{"formula": "InTe₂", "sg": "P3̄m1, no. 164", "xc": "rev-vdW-DF2", "unit cell volume (Z = 1) [Å³]": 94.21}